MgCa$_{2}$S$_{3}$ [Cc] by r2SCAN-L → unit cell volume (Z = 4) 659.2 Å³
cubic NbNaO$_{3}$ by LDA → unit cell volume (Z = 1) 60.06 Å³